DFT results

## BaMgCu2Si2 (P-3m1)
r2SCAN meta-GGA results
lattice parameter along the a axis: 4.191 Å
c-axis length: 7.705 Å

## Nd₂MoO₆ (I4₁/acd, no. 142)
r2SCAN meta-GGA results
one-dimensional r.m.s. amplitude of vibration of neodymium atoms at 0 K: 0.031 Å
one-dimensional r.m.s. amplitude of vibration of molybdenum atoms at 0 K: 0.037 Å
one-dimensional r.m.s. amplitude of vibration of oxygen atoms at 0 K: 0.059 Å

## CsTl (Fddd, no. 70)
HSE06 hybrid DFT results
calculated electronic band gap: 0.53 eV

## (101̄0)-oriented Sc₃CoIn surface (P6₃/mmc, no. 194), d_slab = 5.9 Å
r2SCAN+rVV10 results
D(E) averaged from about 0.2 eV below to about 0.2 eV above EF: 1.318 states/eV per atom

## α-VO(SO₄)
GW (G0W0 from r2SCAN) results
calculated smallest direct gap: 3.62 eV
calculated band gap including spin-orbit coupling: 3.55 eV
absolute energy difference between the majority- and minority-spin VBMs: 2.29 eV
separation of the spin-resolved conduction band edges Ec↑ and Ec↓: 0.61 eV
quasiparticle weight at the valence band maximum: 0.74
spectral weight of the quasiparticle peak at the CBM: 0.75

## TlMnCl₃ (Pnma, no. 62)
r2SCAN+U+rVV10 results
calculated electronic band gap: 3.18 eV

## YScO₂Se (P2₁/m, no. 11), zirconium atom occupying a scandium lattice site
r2SCAN with HSE06 band edges results
remark: further charges may be stable
(1+/0) charge transition level above the VBM: 2.84 eV
(1+/0) charge transition level below the CBM: 0.41 eV

## Ca2Os2I (P63/mmc)
r2SCAN+rVV10 results
N(EF): 0.22 per eV per atom

## CsAgI₂ (I4/mcm, no. 140)
r2SCAN meta-GGA results
formation energy: -1.04 eV/atom

## FeAl (Pm3̄m, no. 221), mercury atom occupying an aluminum lattice site, 6.25% Hg doping
PBEsol+DMFT results
largest screened d-shell local moment in the paramagnetic phase: 0.935 μ_B
largest instantaneous d-shell magnetic moment: 1.893 μ_B

## TiTa₃Se₆ (P6₃22, no. 182)
r2SCAN meta-GGA results
mass per unit volume: 8.60 g/cm³

## C6H14S2Te (P-1)
HSE06 hybrid DFT results
calculated electronic band gap: 3.68 eV